Compound  Functional  Remark  ΔV/V on formation from the elements [%]  Δ_fH [eV/atom]  Energy above the convex hull of competing phases [eV/atom]
Au3Zn with 7/24 of the Au sublattice occupied by Fe and 2/8 of the Zn sublattice by Ga  r²SCAN  it fails the test of stability  -1.95  -0.0749  0.067